Simulation summary

We ran r2SCAN meta-GGA on PdIn (space group Pm-3m) and found that its unscreened plasma energy ħω_pl is 8.0 eV, its RMS Fermi speed is 1.18 ×10⁶ m/s, its sum of the spin-up and spin-down DOS at the Fermi energy is 0.31 per eV per atom, its electron-phonon coupling strength is 0.49, its transport e-ph coupling strength (λtr) is 0.61 and its λtr-weighted median phonon energy is 7.8 meV.

We ran r2SCAN meta-GGA on W9CoAl3C3 (space group P63/mmc) and found that its ΔHf is -0.10 eV per atom.

We ran r2SCAN meta-GGA on NpCoGe (space group P-1) and found that its absolute value of the spin moment μS at the Np site (SOC included) is 3.40 μ_B, its absolute value of the spin moment μS at the Co site (SOC included) is 1.43 μ_B and its total spin moment M_spin with spin–orbit coupling (SOC) is 2.48 μB per formula unit.

When Ca2Ga2Sn (space group Cmmm) is calculated with r2SCAN meta-GGA, the density of states at the Fermi energy including spin-orbit interaction is 0.39 per eV per atom.

When Na2AgCuF8 (space group P-1) is calculated with r2SCAN meta-GGA, the average Bader volume per Na atom is 8.1 Å3, the average Bader volume per Ag atom is 14.8 Å3, the average Bader volume per Cu atom is 8.6 Å3 and the average Bader volume per F atom is 15.6 Å3.

We ran r2SCAN meta-GGA on Sr13Ni2 (space group P-1) and found that its shear modulus G is 8.3 GPa, its modulus of elasticity is 20.8 GPa, its Poisson ratio (ν) is 0.25, its density ρ is 2.85 g/cm³, its bulk modulus −V(∂P/∂V) is 13.7 GPa and its universal elastic anisotropy index is 0.98.

When Na3BaEu2BiSb2 (space group Amm2) is calculated with r2SCAN+rVV10, the distance to the convex hull is 8 meV per atom, the crystal binding energy relative to isolated atoms is 3.03 eV per atom, the density ρ is 5.54 g/cm³ and the ΔEf with SOC is -0.961 eV per atom.

We ran r2SCAN meta-GGA on Ca2Rh2Ge (space group Fdd2) and found that its unscreened Drude plasma frequency ħω_p is 2.79 eV, its unscreened plasma energy (minimum over polarisation directions) is 2.04 eV, its lowest plasmon energy is 10.59 eV, its Q_LSP (−ε′/ε″) at 633 nm is 0.01, its total solar absorptance of an opaque surface is 48 % and its T_vis of a 10 nm film is 33 %.

We ran HSE06 with spin–orbit coupling on Ba2MgAsP (space group Cmc21) and found that its 900 K thermoelectric power (TEP) without doping is -301 μV K⁻¹.

When Zr2Ti2N3 (space group C2/m) is calculated with r2SCAN meta-GGA, the density of states at the Fermi energy is 0.47 per eV per atom.

When Sc4Cu3Ga16 (space group P4/mmm) is calculated with r2SCAN meta-GGA, the average Bader volume per Sc atom is 11.8 Å3, the average Bader volume per Cu atom is 14.1 Å3 and the average Bader volume per Ga atom is 18.4 Å3.

When Zr2Ru12Si7 (space group P-6) is calculated with r2SCAN meta-GGA, the Zr 4d PDOS per atom integrated over occupied states is 2.8, the Zr 4d-band center vs. EF (occupied states) is -2.22 eV, the Ru 4d PDOS per atom integrated over occupied states is 7.4, the Ru 4d-band center vs. EF (occupied states) is -2.63 eV, the Si 3p PDOS per atom integrated over occupied states is 2.7 and the Si 3p-band center vs. EF (occupied states) is -3.99 eV.

We ran r2SCAN+U on Ra4CaMn2MoO12 (space group R3m) and found that its conduction-band density-of-states effective mass is 11 m_e, its effective density of states in the conduction band at 300 K is 9.3e+20 cm^-3, its energy of the next same-spin conduction band above the lowest conduction band is 0.01 eV, its mh* is 24 m_e, its hole DOS effective mass is 13 m_e and its effective density of states in the valence band at 300 K is 1.2e+21 cm^-3.

We ran r2SCAN meta-GGA on Ca3Au4Sn2 (space group C2/m) (remark: metallic, and in good metals electrons carry most of the heat) and found that its Pugh's ratio B/G is 2.49, its speed of sound (longitudinal) is 3.31 km s⁻¹, its transverse sound velocity is 1.69 km s⁻¹, its average elastic wave velocity vm is 1.90 km s⁻¹, its θD is 197 K and its κph,min is 0.45 W/m-K.

When Bi2Se2S (space group Immm) is calculated with HSE06 with spin–orbit coupling, the undoped thermopower at 300 K with ∇T along c is -11 μV K⁻¹, the undoped thermopower at 600 K with ∇T along c is -26 μV K⁻¹ and the undoped thermopower at 900 K with ∇T along c is -33 μV K⁻¹.

We ran r2SCAN meta-GGA on BaCaCu2Ga2 (space group P-3m1) and found that its intraband plasma frequency is 4.46 eV, its Fermi velocity vF (rms) is 5.21 ×10⁵ m/s, its figure of merit ρ0λ is 14.1 ×10⁻¹⁶ Ω m², its minimum plasma frequency is 2.01 eV, its largest principal plasma frequency is 5.28 eV and its ρ0λ along the best axis is 10.2 ×10⁻¹⁶ Ω m².

We ran r2SCAN with spin–orbit coupling on Cr2Ni9Pd (space group P4/mmm) and found that its μ₀M_spin is 0.38 T.

We ran r2SCAN meta-GGA on ErMnGe (space group Pnma) and found that its ΔHf is -0.71 eV per atom.

When pyrite-type SiN2 (+2.4% [001] uniaxial strain) is calculated with HSE12, the calculated direct band gap is 7.692 eV.

When Eu(HF2)2 (space group Fddd) is calculated with r2SCAN meta-GGA, the CBM effective mass is 0.55 m_e.

We ran r2SCAN meta-GGA on Ca12Au5N2 (space group C2/m) and found that its ΔHf is -0.71 eV per atom.

When HfCo5 (space group P6/mmm) is calculated with r2SCAN meta-GGA, the EFG tensor eigenvalue Vzz for Hf is 29.2 ×10²¹ V/m², the asymmetry parameter of the electric field gradient at Hf is 0.00, the magnitude of CQ(Hf) is 2383 MHz and the highest nuclear quadrupole resonance frequency of hafnium is 511 MHz.

We ran HSE06 with spin–orbit coupling on AlAs0.6875Sb0.3125/GaAs0.625Sb0.375 on GaAs0.625Sb0.375(001) and found that its CBO (second layer relative to the first layer) is -0.321 eV, its VBO (first layer relative to the second layer) is -0.510 eV, its calculated band gap of the first layer is 1.597 eV and its calculated band gap of the second layer is 0.766 eV.

When NaSr3Th2Cu5Si5 (space group R3m) is calculated with r2SCAN+rVV10, the atomic volume is 22.9 Å3/atom.